Formula; Space group; Method; Result
tetragonal CsSiN; P4/nmm, tetragonal; PBEsol; "volume of the conventional unit cell 183.6 Å³; number of atoms in the cell 6"
tetragonal PrNi9In2; P4/mbm, tetragonal; r2SCAN; cell volume V (24 atoms) 329.0 Å³
PbSi2Ge3; Cm; PET-OMat-S (machine-learned potential); "volume of the unit cell 300.4 Å³; number of formula units Z 2; volume per atom 25.04 Å³"
trigonal GdAl2Si2; P-3m1, trigonal; PBE; unit cell volume (Z = 1) 102.0 Å³
tetragonal NiIr2Zn2GeSb; P4/nmm, tetragonal; r2SCAN; "unit cell volume 239.0 Å³; number of atoms in the cell 14"
Pb2PdF6; Cmce; r2SCAN; "volume of the unit cell 585.0 Å³; number of atoms in the cell 36; volume per atom 16.25 Å³"
cubic boron arsenide; F-43m, cubic; r2SCAN+rVV10; "unit cell volume 109.2 Å³; number of atoms in the cell 8"
hexagonal Ni2CuIn; P-6m2, hexagonal; r2SCAN; "unit-cell volume (Z = 3) 180.9 Å³; volume per atom 15.07 Å³"
trigonal Cs3PrSb2O6; P-3m1, trigonal; r2SCAN+rVV10; unit-cell volume (Z = 1) 272.9 Å³
V3O5; C2/c; r2SCAN+U; unit cell volume (32 atoms) 388.2 Å³
FeGaAl; I4mm; r2SCAN; "unit cell volume (Z = 2) 77.58 Å³; volume per atom 12.93 Å³"
cubic TaWCr2; Fm-3m, cubic; PBEsol; "unit cell volume (Z = 4) 221.9 Å³; volume per atom 13.87 Å³"
triclinic Li2TlMgBr6; P-1, triclinic; r2SCAN+rVV10; "cell volume V 532.6 Å³; number of formula units Z 2"
β-brass (CuZn); Pm-3m, cubic; r2SCAN+SOC; "volume of the unit cell 24.90 Å³; number of atoms in the cell 2; volume per atom 12.45 Å³"
monoclinic MoSTe; Cm, monoclinic; rVV10; "unit cell volume 410.2 Å³; number of formula units Z 6"
V11Co; Immm; r2SCAN; unit cell volume (24 atoms) 309.2 Å³